Computed values

crystal	symmetry	theory	result
Nb2AuC	R-3m	r2SCAN	number of electrons in occupied 4d states per Nb atom 4.1; niobium 4d band centre (filled states only, Fermi level at zero) -3.21 eV; number of electrons in occupied 5d states per Au atom 9.6; gold 5d band centre (filled states only, Fermi level at zero) -4.70 eV; number of electrons in occupied 2p states per C atom 3.2; carbon 2p band centre (filled states only, Fermi level at zero) -4.69 eV
Co₂NiPd	P4/nmm	r2SCAN	number of electrons in occupied 3d states per Co atom 7.7; cobalt 3d band centre (filled states only, Fermi level at zero) -2.87 eV; number of electrons in occupied 3d states per Ni atom 8.8; nickel 3d band centre (filled states only, Fermi level at zero) -2.40 eV; number of electrons in occupied 4d states per Pd atom 9.3; palladium 4d band centre (filled states only, Fermi level at zero) -3.26 eV
Sc4Zr3O12	P1	r2SCAN	number of electrons in occupied 3d states per Sc atom 1.2; mean energy of the filled scandium 3d states measured from the valence band edge -2.44 eV; number of electrons in occupied 4d states per Zr atom 1.7; mean energy of the filled zirconium 4d states measured from the valence band edge -3.06 eV; number of electrons in occupied 2p states per O atom 5.0; mean energy of the filled oxygen 2p states measured from the valence band edge -1.99 eV
Ba3Sr2Ca8	C2/m	r2SCAN	number of electrons in occupied 5p states per Ba atom 6.0; barium 5p band centre (filled states only, Fermi level at zero) -14.60 eV
BaAg₂GeSe₂S₂	C2	r2SCAN+rVV10	number of electrons in occupied 4p states per Ge atom 2.2; number of electrons in occupied 4p states per Se atom 4.8; mean energy of the filled selenium 4p states measured from the valence band edge -3.42 eV; number of electrons in occupied 3p states per S atom 4.9; mean energy of the filled sulfur 3p states measured from the valence band edge -3.80 eV
Pd2HfGe	Cmcm	r2SCAN	number of electrons in occupied 4d states per Pd atom 9.2; palladium 4d band centre (filled states only, Fermi level at zero) -3.89 eV; number of electrons in occupied 5d states per Hf atom 2.9; hafnium 5d band centre (filled states only, Fermi level at zero) -2.84 eV; number of electrons in occupied 4s states per Ge atom 1.4; germanium 4s band centre (filled states only, Fermi level at zero) -9.63 eV
Y₄CoSn	C2/c	r2SCAN	number of electrons in occupied 4d states per Y atom 2.1; yttrium 4d band centre (filled states only, Fermi level at zero) -1.51 eV; number of electrons in occupied 3d states per Co atom 7.8; cobalt 3d band centre (filled states only, Fermi level at zero) -1.89 eV; number of electrons in occupied 5s states per Sn atom 1.4; tin 5s band centre (filled states only, Fermi level at zero) -7.49 eV
Y2MnRh4Ge3	P-4m2	r2SCAN	number of electrons in occupied 4s states per Ge atom 1.4; germanium 4s band centre (filled states only, Fermi level at zero) -9.45 eV; number of electrons in occupied 4p states per Ge atom 2.9; germanium 4p band centre (filled states only, Fermi level at zero) -3.69 eV
Sc₃MgCu₈	P3m1	r2SCAN	number of electrons in occupied 3d states per Sc atom 2.0; scandium 3d band centre (filled states only, Fermi level at zero) -2.04 eV; number of electrons in occupied 3d states per Cu atom 9.7; copper 3d band centre (filled states only, Fermi level at zero) -3.26 eV
Na₄U₃HfN₈	R3̄m	r2SCAN	number of electrons in occupied 6d states per U atom 1.9; mean energy of the filled uranium 6d states measured from the valence band edge -3.78 eV; number of electrons in occupied 5f states per U atom 2.6; mean energy of the filled uranium 5f states measured from the valence band edge -1.88 eV; number of electrons in occupied 5d states per Hf atom 1.9; mean energy of the filled hafnium 5d states measured from the valence band edge -3.41 eV
Ba₅P₂OS	Cmc2₁	r2SCAN+rVV10	number of electrons in occupied 3p states per S atom 5.3; mean energy of the filled sulfur 3p states measured from the valence band edge -2.78 eV
Rb₃Au₂I	I4/mmm	r2SCAN	number of electrons in occupied 4p states per Rb atom 6.0; mean energy of the filled rubidium 4p states measured from the valence band edge -9.98 eV; number of electrons in occupied 5d states per Au atom 10; mean energy of the filled gold 5d states measured from the valence band edge -0.99 eV; number of electrons in occupied 5p states per I atom 5.7; mean energy of the filled iodine 5p states measured from the valence band edge -1.09 eV
Y₁₆Mg₃Rh₄Al	R3m	r2SCAN	number of electrons in occupied 4d states per Y atom 2.1; yttrium 4d band centre (filled states only, Fermi level at zero) -1.42 eV; number of electrons in occupied 4d states per Rh atom 8.4; rhodium 4d band centre (filled states only, Fermi level at zero) -2.68 eV; number of electrons in occupied 3p states per Al atom 2.9; aluminum 3p band centre (filled states only, Fermi level at zero) -1.75 eV
CsSi₃O₆(OH)	P2₁2₁2₁	r2SCAN	number of electrons in occupied 2p states per O atom 5.2; mean energy of the filled oxygen 2p states measured from the valence band edge -2.95 eV
Ta₂RuPt	C2/m	r2SCAN	number of electrons in occupied 5d states per Ta atom 3.9; tantalum 5d band centre (filled states only, Fermi level at zero) -2.90 eV; number of electrons in occupied 4d states per Ru atom 7.3; ruthenium 4d band centre (filled states only, Fermi level at zero) -2.90 eV; number of electrons in occupied 5d states per Pt atom 8.8; platinum 5d band centre (filled states only, Fermi level at zero) -4.43 eV
ScAg₃Au	Cm	r2SCAN	number of electrons in occupied 3d states per Sc atom 1.9; scandium 3d band centre (filled states only, Fermi level at zero) -2.31 eV; number of electrons in occupied 4d states per Ag atom 9.8; silver 4d band centre (filled states only, Fermi level at zero) -5.05 eV; number of electrons in occupied 5d states per Au atom 9.7; gold 5d band centre (filled states only, Fermi level at zero) -4.80 eV
CuNb₄Te₂Se₆	C2/m	r2SCAN+rVV10	number of electrons in occupied 5p states per Te atom 4.1; tellurium 5p band centre (filled states only, Fermi level at zero) -2.61 eV; number of electrons in occupied 4p states per Se atom 4.4; selenium 4p band centre (filled states only, Fermi level at zero) -3.47 eV
RbPuGeSe₄	P1̄	r2SCAN+rVV10	number of electrons in occupied 4p states per Rb atom 6.0; mean energy of the filled rubidium 4p states measured from the valence band edge -11.13 eV; number of electrons in occupied 6d states per Pu atom 1.9; number of electrons in occupied 5f states per Pu atom 5.3; mean energy of the filled plutonium 5f states measured from the valence band edge -0.71 eV; number of electrons in occupied 4s states per Ge atom 1.2
α-phosphorus heptasulfide	-	r2SCAN+rVV10	number of electrons in occupied 3p states per P atom 2.9; number of electrons in occupied 3p states per S atom 4.4; mean energy of the filled sulfur 3p states measured from the valence band edge -2.65 eV
CaMnFeGe2	I-4m2	r2SCAN	number of electrons in occupied 3d states per Mn atom 5.7; manganese 3d band centre (filled states only, Fermi level at zero) -2.96 eV; number of electrons in occupied 3d states per Fe atom 6.7; iron 3d band centre (filled states only, Fermi level at zero) -2.89 eV; number of electrons in occupied 4s states per Ge atom 1.5; germanium 4s band centre (filled states only, Fermi level at zero) -9.02 eV
InNb₆S₈	P3̄	r2SCAN	number of electrons in occupied 5s states per In atom 1.7; indium 5s band centre (filled states only, Fermi level at zero) -4.11 eV; number of electrons in occupied 5p states per In atom 1.1; number of electrons in occupied 4d states per Nb atom 4.2; niobium 4d band centre (filled states only, Fermi level at zero) -3.06 eV; number of electrons in occupied 3p states per S atom 4.5
Ti5MnSn3	P63/mcm	r2SCAN	number of electrons in occupied 3d states per Ti atom 3.0; titanium 3d band centre (filled states only, Fermi level at zero) -1.43 eV; number of electrons in occupied 3d states per Mn atom 5.9; manganese 3d band centre (filled states only, Fermi level at zero) -1.84 eV; number of electrons in occupied 5s states per Sn atom 1.4; tin 5s band centre (filled states only, Fermi level at zero) -7.95 eV
Li₂SrThSe₄	P2/m	r2SCAN+rVV10	number of electrons in occupied 6d states per Th atom 2.3; number of electrons in occupied 5f states per Th atom 0.6; mean energy of the filled thorium 5f states measured from the valence band edge -1.11 eV; number of electrons in occupied 4p states per Se atom 4.9; mean energy of the filled selenium 4p states measured from the valence band edge -1.57 eV
Y₁₂Ni₆Pt	Im3̄	r2SCAN	number of electrons in occupied 4d states per Y atom 2.1; yttrium 4d band centre (filled states only, Fermi level at zero) -1.58 eV; number of electrons in occupied 3d states per Ni atom 8.9; nickel 3d band centre (filled states only, Fermi level at zero) -2.01 eV; number of electrons in occupied 5d states per Pt atom 9.1; platinum 5d band centre (filled states only, Fermi level at zero) -2.82 eV
Ir₂InGa	P4/mmm	r2SCAN	number of electrons in occupied 5d states per Ir atom 8.1; iridium 5d band centre (filled states only, Fermi level at zero) -2.77 eV; number of electrons in occupied 5s states per In atom 0.9; indium 5s band centre (filled states only, Fermi level at zero) -7.30 eV; number of electrons in occupied 5p states per In atom 2.1; indium 5p band centre (filled states only, Fermi level at zero) -4.67 eV
TaIrCu	Imm2	r2SCAN	number of electrons in occupied 5d states per Ta atom 4.0; tantalum 5d band centre (filled states only, Fermi level at zero) -3.12 eV; number of electrons in occupied 5d states per Ir atom 8.0; iridium 5d band centre (filled states only, Fermi level at zero) -3.37 eV; number of electrons in occupied 3d states per Cu atom 9.6; copper 3d band centre (filled states only, Fermi level at zero) -3.43 eV
Ti₂Ni₄Al₃	P3̄m1	r2SCAN	number of electrons in occupied 3d states per Ti atom 2.9; titanium 3d band centre (filled states only, Fermi level at zero) -2.49 eV; number of electrons in occupied 3d states per Ni atom 8.9; nickel 3d band centre (filled states only, Fermi level at zero) -2.43 eV; number of electrons in occupied 3p states per Al atom 2.6; aluminum 3p band centre (filled states only, Fermi level at zero) -3.88 eV
YCuAl11	C2/m	r2SCAN	number of electrons in occupied 4d states per Y atom 2.2; yttrium 4d band centre (filled states only, Fermi level at zero) -2.58 eV; number of electrons in occupied 3d states per Cu atom 9.7; copper 3d band centre (filled states only, Fermi level at zero) -4.18 eV; number of electrons in occupied 3p states per Al atom 2.1; aluminum 3p band centre (filled states only, Fermi level at zero) -4.36 eV
Rb₂PbPuBr₈	P2/m	r2SCAN+U	number of electrons in occupied 5f states per Pu atom 4.9; mean energy of the filled plutonium 5f states measured from the valence band edge -2.43 eV; number of electrons in occupied 4p states per Br atom 5.4; mean energy of the filled bromine 4p states measured from the valence band edge -1.58 eV
Sr₂LaRuO₆	C2/m	r2SCAN	number of electrons in occupied 5d states per La atom 1.3; mean energy of the filled lanthanum 5d states measured from the valence band edge -2.90 eV; number of electrons in occupied 4f states per La atom 0.3; mean energy of the filled lanthanum 4f states measured from the valence band edge -1.88 eV; number of electrons in occupied 4d states per Ru atom 5.5; mean energy of the filled ruthenium 4d states measured from the valence band edge -4.05 eV
C₂₆H₄₀FeN₂O₂	P1̄	r2SCAN+rVV10	number of electrons in occupied 2p states per C atom 2.9; mean energy of the filled carbon 2p states measured from the valence band edge -5.60 eV; number of electrons in occupied 2p states per O atom 4.7; mean energy of the filled oxygen 2p states measured from the valence band edge -3.51 eV
Sr₃Ir₂Ge₄	C2/m	r2SCAN	number of electrons in occupied 5d states per Ir atom 8.3; iridium 5d band centre (filled states only, Fermi level at zero) -2.42 eV; number of electrons in occupied 4s states per Ge atom 1.5; germanium 4s band centre (filled states only, Fermi level at zero) -8.66 eV; number of electrons in occupied 4p states per Ge atom 3.1; germanium 4p band centre (filled states only, Fermi level at zero) -2.77 eV